First-principles data

Within r²SCAN+rVV10, chalcopyrite MgSiSb2 is found to have a net magnetic moment μ of 0.00 μB/atom.
a-Al0.53B0.4Si0.07O1.535 was studied in r²SCAN+rVV10 (remark: a learned potential made the glass), where its material density equals 2.553 g/cm^3, its elastic modulus (E) equals 92.926 GPa, its average cation coordination equals 3.936, its avg. bond length equals 1.657 angstrom and its formation energy per atom equals -2.896 eV atom⁻¹.